With r2SCAN, we obtain for Ba2 O6 Pu1 Tc1 in Fm-3m, no. 225 a total magnetic moment of 0.00 μB per formula unit.
Calculations on perovskite KCoF3 in Pm-3m, no. 221 with revPBE+D3 (remark: in its own antiferromagnetic order) yield a total magnetic moment of 0.00 μB per formula unit.